Simulation summary

| Formula | Space group | Method | Remark | Result |
|---|---|---|---|---|
| C12H10Cl2N2Zn | P-1 | r²SCAN+rVV10 shifted to the HSE06 gap | - | calculated absorption onset relative to the band gap 0.12 eV; E_onset (direct absorption, α = 10/μm) 3.04 eV; direct absorption coefficient at 589 nm 0.00 per μm; ideal PCE at 0.5 μm absorber thickness (direct transitions only) 4.7 % |
| Na2Mg2BiP | P4mm, no. 99 | r²SCAN shifted to the HSE06 gap | - | calculated absorption onset relative to the band gap 0.18 eV; E_onset (direct absorption, α = 10/μm) 2.43 eV; direct absorption coefficient at 589 nm 5.4 per μm; ideal PCE at 0.5 μm absorber thickness (direct transitions only) 22.4 % |
| Na3Y2MnO6 | C2/m, no. 12 | r²SCAN+U shifted to the HSE06 gap | - | calculated absorption onset relative to the band gap 1.45 eV; E_onset (direct absorption, α = 10/μm) 4.03 eV; direct absorption coefficient at 589 nm 0.00 per μm; ideal PCE at 0.5 μm absorber thickness (direct transitions only) 2.3 % |
| KLiHgTe2 | I-4m2, no. 119 | r²SCAN+rVV10 shifted to the HSE06 gap | - | calculated absorption onset relative to the band gap 0.08 eV; E_onset (direct absorption, α = 10/μm) 2.30 eV; direct absorption coefficient at 589 nm 6.8 per μm; ideal PCE at 0.5 μm absorber thickness (direct transitions only) 30.4 % |
| Rb2NaAlSb2 | Ibam, no. 72 | r²SCAN+rVV10 shifted to the HSE06 gap | - | calculated absorption onset relative to the band gap 0.36 eV; E_onset (direct absorption, α = 10/μm) 2.29 eV; direct absorption coefficient at 589 nm 2.6 per μm; ideal PCE at 0.5 μm absorber thickness (direct transitions only) 17.4 % |
| Mn2F7 | C2/c, no. 15 | r²SCAN+U+rVV10 shifted to the HSE06 gap | - | calculated absorption onset relative to the band gap 0.00 eV; E_onset (direct absorption, α = 10/μm) 0.57 eV; ideal PCE at 0.5 μm absorber thickness (direct transitions only) 14.0 % |
| TiP2S6 | R3, no. 146 | r²SCAN+rVV10 shifted to the HSE06 gap | - | calculated absorption onset relative to the band gap 0.07 eV; E_onset (direct absorption, α = 10/μm) 2.23 eV; direct absorption coefficient at 589 nm 0.00 per μm; ideal PCE at 0.5 μm absorber thickness (direct transitions only) 17.7 % |
| AuInO2 | P63/mmc | r²SCAN shifted to the HSE06 gap | - | calculated absorption onset relative to the band gap 2.34 eV; E_onset (direct absorption, α = 10/μm) 4.21 eV; direct absorption coefficient at 589 nm 0.00 per μm; ideal PCE at 0.5 μm absorber thickness (direct transitions only) 1.2 % |
| AgIn3P2Se2 | P-4m2, no. 115 | r²SCAN+rVV10 shifted to the HSE06 gap | - | calculated absorption onset relative to the band gap 0.04 eV; E_onset (direct absorption, α = 10/μm) 2.25 eV; direct absorption coefficient at 589 nm 6.4 per μm; ideal PCE at 0.5 μm absorber thickness (direct transitions only) 28.5 % |
| BaCoRuO6 | P312, no. 149 | r²SCAN+U shifted to the HSE06 gap | - | calculated absorption onset relative to the band gap 0.39 eV; E_onset (direct absorption, α = 10/μm) 1.58 eV; direct absorption coefficient at 589 nm 30 per μm; ideal PCE at 0.5 μm absorber thickness (direct transitions only) 21.5 % |
| Zn3Fe3(AsO4)4 | P21/c, no. 14 | r²SCAN+U shifted to the HSE06 gap | - | calculated absorption onset relative to the band gap 1.56 eV; E_onset (direct absorption, α = 10/μm) 5.11 eV; direct absorption coefficient at 589 nm 0.00 per μm; ideal PCE at 0.5 μm absorber thickness (direct transitions only) 1.3 % |
| NaIn5Br6 | C2/m | r²SCAN+rVV10 shifted to the HSE06 gap | - | calculated absorption onset relative to the band gap 0.25 eV; E_onset (direct absorption, α = 10/μm) 2.29 eV; direct absorption coefficient at 589 nm 6.5 per μm; ideal PCE at 0.5 μm absorber thickness (direct transitions only) 23.2 % |
| Tl2LaCeSe4 | P2/m | r²SCAN+rVV10 shifted to the HSE06 gap | - | calculated absorption onset relative to the band gap 1.59 eV; E_onset (direct absorption, α = 10/μm) 4.24 eV; direct absorption coefficient at 589 nm 0.00 per μm; ideal PCE at 0.5 μm absorber thickness (direct transitions only) 6.0 % |
| Al3BC | P63/mmc | r²SCAN shifted to the HSE06 gap | - | calculated absorption onset relative to the band gap 1.65 eV; E_onset (direct absorption, α = 10/μm) 2.75 eV; direct absorption coefficient at 589 nm 0.00 per μm; ideal PCE at 0.5 μm absorber thickness (direct transitions only) 3.3 % |
| BaCaSn | Pnma, no. 62 | r²SCAN shifted to the HSE06 gap | - | calculated absorption onset relative to the band gap 0.07 eV; E_onset (direct absorption, α = 10/μm) 1.39 eV; direct absorption coefficient at 589 nm 44 per μm; ideal PCE at 0.5 μm absorber thickness (direct transitions only) 19.6 % |
| Li6USe6 | R-3m, no. 166 | r²SCAN+rVV10 shifted to the HSE06 gap | - | calculated absorption onset relative to the band gap 0.33 eV; E_onset (direct absorption, α = 10/μm) 2.53 eV; direct absorption coefficient at 589 nm 3.3 per μm; ideal PCE at 0.5 μm absorber thickness (direct transitions only) 18.7 % |
| MgRu2O8 | P1 | r²SCAN+rVV10 shifted to the HSE06 gap | - | calculated absorption onset relative to the band gap 0.04 eV; E_onset (direct absorption, α = 10/μm) 0.65 eV; direct absorption coefficient at 589 nm 0.00 per μm; ideal PCE at 0.5 μm absorber thickness (direct transitions only) 8.5 % |
| Na2MgPo2 | Ibam, no. 72 | r²SCAN+rVV10 shifted to the HSE06 gap | - | calculated absorption onset relative to the band gap 0.13 eV; E_onset (direct absorption, α = 10/μm) 3.06 eV; direct absorption coefficient at 589 nm 2.6 per μm; ideal PCE at 0.5 μm absorber thickness (direct transitions only) 23.2 % |
| C15H9ClO | P21, no. 4 | r²SCAN+rVV10 shifted to the HSE06 gap | - | calculated absorption onset relative to the band gap 0.01 eV; E_onset (direct absorption, α = 10/μm) 3.18 eV; direct absorption coefficient at 589 nm 0.00 per μm; ideal PCE at 0.5 μm absorber thickness (direct transitions only) 12.6 % |
| Sr5Si2P6 | Pbam, no. 55 | r²SCAN+rVV10 shifted to the HSE06 gap | - | calculated absorption onset relative to the band gap 0.51 eV; E_onset (direct absorption, α = 10/μm) 2.73 eV; direct absorption coefficient at 589 nm 5.1 per μm; ideal PCE at 0.5 μm absorber thickness (direct transitions only) 19.0 % |
| Sr2NbMoO6 | P21/c | r²SCAN+U shifted to the HSE06 gap | - | calculated absorption onset relative to the band gap 0.96 eV; E_onset (direct absorption, α = 10/μm) 2.53 eV; direct absorption coefficient at 589 nm 0.14 per μm; ideal PCE at 0.5 μm absorber thickness (direct transitions only) 9.4 % |
| Ba6Ca2Ru3TaO18 | Cm, no. 8 | r²SCAN shifted to the HSE06 gap | - | calculated absorption onset relative to the band gap 0.20 eV; E_onset (direct absorption, α = 10/μm) 3.04 eV; direct absorption coefficient at 589 nm 0.00 per μm; ideal PCE at 0.5 μm absorber thickness (direct transitions only) 6.7 % |
| TlInUCl6 | P-31c | r²SCAN+U shifted to the HSE06 gap | - | calculated absorption onset relative to the band gap 0.69 eV; E_onset (direct absorption, α = 10/μm) 5.06 eV; direct absorption coefficient at 589 nm 0.00 per μm; ideal PCE at 0.5 μm absorber thickness (direct transitions only) 2.7 % |
| K2SrCeTe4 | P2/m, no. 10 | r²SCAN+rVV10 shifted to the HSE06 gap | - | calculated absorption onset relative to the band gap 0.45 eV; E_onset (direct absorption, α = 10/μm) 1.94 eV; direct absorption coefficient at 589 nm 24 per μm; ideal PCE at 0.5 μm absorber thickness (direct transitions only) 20.4 % |
| CsIrHF6 | P1, no. 1 | r²SCAN shifted to the HSE06 gap | - | calculated absorption onset relative to the band gap 0.01 eV; E_onset (direct absorption, α = 10/μm) 5.16 eV; direct absorption coefficient at 589 nm 0.00 per μm; ideal PCE at 0.5 μm absorber thickness (direct transitions only) 5.9 % |
| In3MoO7 | P21, no. 4 | r²SCAN+U shifted to the HSE06 gap | - | calculated absorption onset relative to the band gap 0.83 eV; E_onset (direct absorption, α = 10/μm) 3.55 eV; direct absorption coefficient at 589 nm 0.19 per μm; ideal PCE at 0.5 μm absorber thickness (direct transitions only) 10.2 % |
| Tm5Ru2O12 | C2/m, no. 12 | r²SCAN shifted to the HSE06 gap | 4f levels left out | calculated absorption onset relative to the band gap 0.13 eV; E_onset (direct absorption, α = 10/μm) 2.64 eV; direct absorption coefficient at 589 nm 0.00 per μm; ideal PCE at 0.5 μm absorber thickness (direct transitions only) 12.9 % |
| Bi2ZnVO6 | P4mm | r²SCAN+U shifted to the HSE06 gap | - | calculated absorption onset relative to the band gap 0.94 eV; E_onset (direct absorption, α = 10/μm) 3.90 eV; direct absorption coefficient at 589 nm 0.00 per μm; ideal PCE at 0.5 μm absorber thickness (direct transitions only) 2.1 % |
| MnSbO4 | Pbcn, no. 60 | r²SCAN+U shifted to the HSE06 gap | - | calculated absorption onset relative to the band gap 0.31 eV; E_onset (direct absorption, α = 10/μm) 2.68 eV; direct absorption coefficient at 589 nm 0.00 per μm; ideal PCE at 0.5 μm absorber thickness (direct transitions only) 11.5 % |
| KCoTiS3 | P21/m | r²SCAN shifted to the HSE06 gap | - | calculated absorption onset relative to the band gap 0.12 eV; direct absorption coefficient at 589 nm 33 per μm; ideal PCE at 0.5 μm absorber thickness (direct transitions only) 26.4 % |
| Li2SrPuBr8 | P-1 | r²SCAN+rVV10 shifted to the HSE06 gap | - | calculated absorption onset relative to the band gap 0.17 eV; E_onset (direct absorption, α = 10/μm) 4.40 eV; direct absorption coefficient at 589 nm 0.93 per μm; ideal PCE at 0.5 μm absorber thickness (direct transitions only) 19.2 % |
| AcNiRhO6 | P312 | r²SCAN+U shifted to the HSE06 gap | - | calculated absorption onset relative to the band gap 0.11 eV; E_onset (direct absorption, α = 10/μm) 1.80 eV; direct absorption coefficient at 589 nm 0.33 per μm; ideal PCE at 0.5 μm absorber thickness (direct transitions only) 23.4 % |